Computed values

When HfZr4C5 (No. 139) is calculated with r2SCAN, the EPC constant λ is 0.20, the partial λ of the lowest three phonon branches relative to λ_tot is 10 %, the superconducting transition temperature is 0.00 K, the anisotropic T_c is 0.00 K, the phonon-enhanced Sommerfeld coefficient is 3.6 mJ/(K² mol of formula units) and the DOS at E_F summed over both spin channels is 0.13 per eV per atom.
We ran r²SCAN+rVV10 on CaLaCu (I4mm) and found that its μ_Ca is 0.06 Bohr magnetons, its μ_La is 0.08 Bohr magnetons and its μ_Cu is 0.04 Bohr magnetons.
We ran r²SCAN+rVV10 on C13H10N4S (No. 15) and found that its hull distance is 317 meV/atom, its cohesive energy E_c is 5.08 eV atom⁻¹ and its crystallographic density D_x is 1.45 g/cc.
We ran r²SCAN shifted to the HSE06 gap on Ac2PuO6 (Pnnm) and found that its static refractive index n(0) is 1.89, its electronic contribution to the dielectric constant is 3.59, its refractive index n (λ = 589 nm) is 1.94, its Δn (long-wavelength limit) is 0.071, its birefringence (λ = 589 nm) is 0.073 and its Abbe's number is 25.
When Mg3PdAl3Si2 (P-62m) is calculated with r2SCAN, the reflectivity for light of wavelength 450 nm is 58 %, the reflectivity for light of wavelength 550 nm is 55 %, the reflectivity for light of wavelength 633 nm is 64 % and the reflectivity for light of wavelength 650 nm is 64 %.
When KLiTl2Cl8 (No. 82) is calculated with r²SCAN + SOC, the r²SCAN energy gap with spin-orbit interaction is 2.46 eV.
We ran r2SCAN on the complex formed by a Te-on-As substitution and a H interstitial (Te_{As}–H_{i}) in AlAs (aluminum arsenide) (remark: Te_As–H_i(+2) is lower with its parts further apart) and found that its (+2/0) thermodynamic transition level above the valence band edge is 0.19 eV.
We ran r2SCAN on HgZn3(CO3)4 (No. 155) and found that its 2p-projected electron count per O site in the occupied bands is 4.9 and its mean energy of the filled oxygen 2p states measured from the valence band edge is -3.79 eV.